At the r2SCAN meta-GGA level, Mg3AgZn8 (P3m1) shows a N(EF) of 0.25 per eV per atom. At the r²SCAN+rVV10 level, C16H10N4 (C2) shows an incompressibility of 15 GPa. At the r²SCAN+rVV10 level, PdPtTe₃ (R-3) shows an abs. cross section per particle volume (small sphere in water, 400–700 nm) of 18 μm²/μm³ and an abs. cross section per particle volume (small sphere in water, 700–1350 nm) of 6.2 μm²/μm³. At the HSE06 hybrid DFT level, PbAg2Se2 (P-3m1) shows a lowest q = 0 optical phonon frequency ν_opt (minus sign if imaginary) of 37.45 cm⁻¹.